[r2SCAN meta-GGA] intermetallic MnRh5Zn4 (#123): PDOS(E_F) of manganese 3d orbitals per eV per atom of Mn = 0.47, PDOS(E_F) of rhodium 4d orbitals per eV per atom of Rh = 0.76, PDOS(E_F) of zinc 3d orbitals per eV per atom of Zn = 0.023